Computed values

Within DFT (r2SCAN), Sr8AgGa2 (Cm) is found to have a Fermi-level DOS projected onto Sr 4d orbitals (per eV per Sr atom) of 0.58, a Fermi-level DOS projected onto Ag 4d orbitals (per eV per Ag atom) of 0.016, a Fermi-level DOS projected onto Ga 4s orbitals (per eV per Ga atom) of 0.018 and a Fermi-level DOS projected onto Ga 4p orbitals (per eV per Ga atom) of 0.84.
Within DFT (r2SCAN), DyNi2B2 (C2/c) is found to have a shear modulus of elasticity of 74 GPa and a Young's modulus of elasticity of 194 GPa.
tantalum ditelluride (R3m) was studied in r2SCAN+rVV10, where its max. atomic-sphere spin moment ms equals 0.46 μ_B.
Within PET-OMAD-S (machine-learned potential), Cd2HgZnTe4 (P3m1) is found to have a frequency of the lowest Γ-point optical mode (negative values denote imaginary frequencies) of 19.04 1/cm.
Within DFT (r2SCAN), SrCa2SbN (P4/mmm) is found to have a valence-band hole effective mass within the ab plane of 0.55 mₑ and a hole mass parallel to the c-axis of 0.15 mₑ.
Within r2SCAN+D4, LiC5O4NH8 (P1) is found to have a shear modulus of elasticity of 14 GPa and a Young's modulus of elasticity of 38 GPa.
Within DFT (r2SCAN), Ca5Ge4 (C2/m) is found to have a calculated E_gap of 0.0 eV.
A neutral Pd interstitial in KGdPdO3 (C2/m) (36-atom host supercell) was studied in DFT-PBEsol, where its max. displacement of host atoms equals 0.766 Å.